Calculated properties

Task: estimate the r2SCAN+D4 result for HfTaSe (P4/nmm).
Answer: shear modulus μ 48 GPa and Young's modulus E 116 GPa

Task: estimate the r2SCAN + spin-orbit coupling result for Ta2V3Co (R-3m).
Answer: orbital moment per Ta atom (M ∥ c) -0.010 Bohr magnetons, orbital moment per V atom (M ∥ c) -0.007 Bohr magnetons, orbital moment per Co atom (M ∥ c) 0.112 Bohr magnetons and V orbital magnetic moment (spin quantization axis along a) -0.003 Bohr magnetons

Q: What does the study of a defect (r2SCAN+rVV10, against HSE06's band edges) give for H_i in B2AsP (P-4m2)?
A: The mid-gap defect formation energy in the most favourable chemical-potential limit is 3.00 eV.

Q: What does r2SCAN+rVV10 and r2SCAN give for CuGa5Te8 (C2)?
A: The isotropic average of the electronic dielectric tensor is 10.54.

Task: estimate the DFT-PBEsol result for CdAl4As4S (R3m) (-0.5% biaxial strain parallel to (10-10)).
Answer: static k value 11.3

Q: What does r2SCAN+U+rVV10 give for the (01-1) surface of CoSeO4·5H2O (P-1) (ending in H (out of OH3) over H (out of OH), O, half a plane of O, H, H, half a plane of O, O (out of OH), SeH, OH2 (out of OH3) and H)?
A: The E − E_VBM of occupied surface states is 0.21 eV and the directionally averaged tensile surface stress is 0.1 N/m.

Task: estimate the r2SCAN+rVV10 result for Rb3AsSe4 (Pnma).
Answer: root-mean-square displacement of selenium atoms along a at 298 K 0.160 Å, u_rms(Se) along b at 298 K 0.158 Å and u_rms of Se along c at 298 K 0.156 Å

Task: estimate the DFT-r2SCAN result for La2Si2O7 (P1).
Answer: ε_∞ 3.42, lattice contribution to the permittivity ε_latt 9.91, refractive index 1.85, birefringence δ 0.033, below-bandgap Fresnel reflectance 0.089 and electronic polarisability 15.7 Å³ per formula unit
Measurements on La2Si2O7 (phase not stated) find a refractive index of 1.752 (at 589 nm, least principal value).

Task: estimate the DFT-r2SCAN result for Hf2TaAlB8 (P6/mmm).
Answer: interband ε_2 at 3 eV 15 and interband ε_2 at 5 eV 9.2

Task: estimate the DFT-HSE06 result for LaTiS3 (Pnma).
Answer: calculated band gap E_g 1.25 eV

Task: estimate the DFT-r2SCAN result for barium vanadium sulfide (Cmc21).
Answer: energy offset ΔE to the next same-spin valence band 0.06 eV

Task: estimate the DFT-r2SCAN result for Y3Ir2Ge2 (Pbcm).
Answer: shortest Ir–Ge distance 2.50 Å, shortest Y–Ir distance 2.87 Å and shortest Y–Ge distance 2.96 Å